DFT results

With r2SCAN+rVV10, we obtain for rhombohedral PtTe(0001) covered by orthorhombic PdSi(101) a work of separation per unit area of 1.14 J/m², a smallest cross-interface atomic separation of 2.70 Å and an interfacial contact potential of 0.05 eV.